Compound & Space group & Functional & Result & measured \\
\hline
MgLa$_{2}$TiO$_{6}$ & R-3 & r2SCAN meta-GGA & mass density 6.105 g/cm³; average nearest-neighbour interatomic distance 2.056 Å; cell length a 5.589 Å; unit-cell edge length c 13.45 Å; average distance from the Ti site to its 6 nearest neighbors 1.958 Å & - \\
Sc3B3N & P-3m1 & r2SCAN meta-GGA & mass density 3.74 g/cm³; cohesion energy 6.26 eV/atom; DOS at E$_{F}$ 0.25 per eV per atom & - \\
Ba$_{2}$Sr$_{2}$BeO$_{5}$ & Cmcm & r2SCAN meta-GGA & mass density 5.24 g/cm³; energy above the convex hull of competing phases 93 meV atom⁻¹; cohesion energy 5.39 eV/atom & - \\
matlockite-type neodymium oxychloride & - & r2SCAN+rVV10 & mass density 5.90 g/cm³; energy above the convex hull of competing phases -204 meV atom⁻¹ & - \\
beryllium telluride & Pnnm & r2SCAN+rVV10 & mass density 4.83 g/cm³; cohesion energy 3.58 eV/atom & BeTe (F-43m): density 5.09 g/cm³, cohesive energy 661 kJ/mol (heats of formation) \\
Ba2CuGa7 & P-4m2 & r2SCAN meta-GGA & mass density 6.29 g/cm³ & - \\
ZrSi2N4 & Cmce & r2SCAN meta-GGA & mass density 4.45 g/cm³; energy above the convex hull of competing phases 241 meV atom⁻¹; cohesion energy 6.10 eV/atom & - \\
W4MnSi3 & I4/mcm & r2SCAN meta-GGA & mass density 13.13 g/cm³; cohesion energy 6.35 eV/atom; DOS at E$_{F}$ 0.397 per eV per atom & - \\